Simulation summary

Compound & Symmetry & System & Functional & Result \\
\hline
ScIn & P4/mmm, no. 123 & - & r2SCAN meta-GGA & density of states within about 0.2 eV of the Fermi energy 0.873 states/eV per atom; ⟨vF⟩ 3.136 10⁵ m/s \\
BiRu₂Mn & Fm3̄m, no. 225 & on the lattice of MnRu2Sb & HISS & density of states within about 0.2 eV of the Fermi energy 0.244 states/eV per atom; spin polarization near EF 43.32 %; largest local magnetic moment (spin contribution) 4.252 μ_B \\
MoAs₂ & Cmc2₁, no. 36 & +2% biaxial strain in the (001) plane & r2SCAN meta-GGA & density of states within about 0.2 eV of the Fermi energy 0.190 states/eV per atom; strain energy Es 12.12 meV/atom; direction-averaged in-plane stress σip (positive for tension) 5.653 GPa \\
Pt₃Ir₅ & I4̄m2, no. 119 & - & optPBE-vdW & density of states within about 0.2 eV of the Fermi energy 1.323 states/eV per atom \\